DFT results

With DFT (PBE), we obtain for B3As2Sb (Cm, No. 8) a cell volume (Z = 4) of 370.0 Å³.
Calculations on B20 FeSi with vdW-DF-cx yield a cell volume of 86.24 Å³, a number of atoms in the cell of 8 and a volume per atom of 10.78 Å³.
Calculations on RuN (F-43m, No. 216) with DFT (r2SCAN) yield a cell volume of 93.60 Å³, a number of formula units Z of 4 and a volume per atom of 11.70 Å³.
With HSE06+D3, we obtain for NaAgCl2 (P4/mmm) a cell volume (4 atoms) of 83.28 Å³.
With DFT (r2SCAN), we obtain for Sr2ThLi2S5 (C2/m, No. 12) a cell volume of 466.1 Å³ and a number of atoms in the cell of 20.
With DFT (r2SCAN), we obtain for Ti2CuN (P6_3/mmc, No. 194) a cell volume of 99.12 Å³, a number of atoms in the cell of 8 and a volume per atom of 12.39 Å³.
With DFT (r2SCAN), we obtain for CsWO2(AsO4) (Fddd, No. 70) a cell volume (144 atoms) of 2405 Å³.
Calculations on MgHg2ZnSe4 (P-42m, No. 111) with DFT (PBEsol) yield a cell volume of 211.2 Å³ and a number of atoms in the cell of 8.
With DFT (r2SCAN), we obtain for MgGa2SiO6 (P21/c) a cell volume of 410.4 Å³ and a number of atoms in the cell of 40.
With DFT (PBE), we obtain for Th2S3 (Pnma) a cell volume of 466.6 Å³ and a number of formula units Z of 4.
With hybrid DFT (HSE06), we obtain for NaSbSe2 (C2/c, No. 15) a cell volume (16 atoms) of 441.8 Å³.
Calculations on CoO(OH) (Cm, No. 8) with r2SCAN+U yield a cell volume of 169.7 Å³ and a number of atoms in the cell of 24.
With r2SCAN+D3(BJ), we obtain for Bi3SbS2Te2Se2 (Cm) a cell volume (Z = 2) of 593.8 Å³.
Calculations on Zn3TeS2 (Cmc21) with hybrid DFT (HSE06) yield a cell volume of 543.2 Å³ and a number of atoms in the cell of 24.
With DFT (PBEsol), we obtain for Zr2Zn (I4/mmm, No. 139) a cell volume (Z = 2) of 118.1 Å³ and a volume per atom of 19.69 Å³.
Calculations on MgMnTe2 (P-4m2, No. 115) with r2SCANh yield a cell volume (Z = 1) of 131.1 Å³ and a volume per atom of 32.78 Å³.
With DFT (PBEsol), we obtain for Rb2Au6SnSi (R3m, No. 160) a cell volume (hexagonal axes) of 744.4 Å³, a number of atoms in the cell of 30 and a volume per atom of 24.81 Å³.
With DFT (r2SCAN), we obtain for CdPb4SSe4 (I-4m2) a cell volume (20 atoms) of 733.3 Å³ and a volume per atom of 36.67 Å³.
Calculations on Hg5S3SeTe (R3m, No. 160) with DFT (PBEsol) yield a cell volume (hexagonal axes, 30 atoms) of 837.6 Å³ and a volume per atom of 27.92 Å³.
Calculations on LiB (P6_3/mmc, No. 194) with DFT (r2SCAN) yield a cell volume of 43.44 Å³ and a number of atoms in the cell of 4.
Calculations on Ni3SnSi2 (Cmc2_1, No. 36) with DFT (r2SCAN) yield a cell volume (24 atoms) of 330.7 Å³.
Calculations on WRhCu4 (F-43m) with DFT (PBEsol) yield a cell volume (Z = 4) of 291.4 Å³.
Calculations on PtRh2 (I4/mmm, No. 139) with DFT (r2SCAN) yield a cell volume (6 atoms) of 85.47 Å³ and a volume per atom of 14.25 Å³.
With r2SCAN+rVV10, we obtain for Mo2RhNi (P4/mmm, No. 123) a cell volume (4 atoms) of 54.48 Å³.
Calculations on chalcopyrite AgGaTe2 with DFT (PBEsol) yield a cell volume of 477.3 Å³, a number of formula units Z of 4 and a volume per atom of 29.83 Å³.
Calculations on HgCd3ZnTe5 (R3m) with SOGGA yield a cell volume (hexagonal axes) of 978.3 Å³ and a number of formula units Z of 3.
Calculations on Fe5Pt2Ni3 (P4/mmm) with DFT (PBEsol) yield a cell volume (Z = 1) of 119.1 Å³ and a volume per atom of 11.91 Å³.
With DFT (r2SCAN), we obtain for TiTa3Ni12 (P4/mmm, No. 123) a cell volume (Z = 1) of 189.9 Å³.
Calculations on MgTaAu2 (I4/mmm) with rev-vdW-DF2 yield a cell volume (Z = 2) of 140.6 Å³ and a volume per atom of 17.57 Å³.
Calculations on antiperovskite Sc3TlC with DFT (PBEsol) yield a cell volume of 90.89 Å³ and a number of atoms in the cell of 5.
Calculations on Ga3AlBAs5 (Imm2) with DFT (PBEsol) yield a cell volume (Z = 2) of 414.4 Å³.
With rev-vdW-DF2, we obtain for tetragonal perovskite BaTiO3 a cell volume of 65.28 Å³ and a number of atoms in the cell of 5.